Simulation summary

We ran hybrid DFT (HSE06) on a defect pair of a substitutional F impurity at the O site and an O vacancy in beta-gallium oxide and found that its pairing energy for Fermi level at the host's own trapped hole's level (energy released on pairing) is -0.70 eV, its pairing energy for E_F at midgap (energy released on pairing) is -0.70 eV, its pairing energy for E_F at the CBM (energy released on pairing) is 0.33 eV and its pairing energy for neutral defects (energy released on pairing) is 0.33 eV.